Task: estimate the HSE06 hybrid DFT result for NaTa3O8 (P21/c).
Answer: ε(0) 23.9

Q: What does r2SCAN meta-GGA give for a vacancy on the Hf sublattice adjacent to a substitutional Ti impurity at the Hf site (V_Hf–Ti_Hf) in hafnon (HfSiO4)?
A: The complex binding energy (energy released on pairing) for Ti_Hf× + V_Hf× ⇌ (Ti_Hf-V_Hf)× is 0.62 eV and the complex binding energy (energy released on pairing) for Ti_Hf× + V_Hf′′ ⇌ (Ti_Hf-V_Hf)′′ is 0.56 eV.

Q: What does HSE06 hybrid DFT give for C20H26CuN4O8 (P-1, No. 2)?
A: The theoretical energy gap is 3.24 eV.

Task: estimate the r2SCAN meta-GGA result for Mg3Ni4Ge4 (Immm, No. 71).
Answer: density of states at the Fermi level 0.40 per eV per atom

Q: What does r2SCAN meta-GGA give for BaMg2Zn (Cmcm)?
A: The mean Bader atomic volume of barium is 33.4 Å³, the mean Bader atomic volume of magnesium is 18.9 Å³ and the mean Bader atomic volume of zinc is 47.2 Å³.

Task: estimate the r2SCAN+rVV10 result for La3IrNSe (P2_1/m, No. 11).
Answer: formation energy -1.42 eV/atom

Q: What does HSE06 hybrid DFT give for RbSbS3 (P2_1, No. 4)?
A: The theoretical Eg (direct) is 2.53 eV.

Task: estimate the r2SCAN+U result for CuMnFeO4 (P4122).
Answer: C11 263 GPa, C12 110 GPa, C13 137 GPa, C33 228 GPa, C44 77.1 GPa and C66 49.1 GPa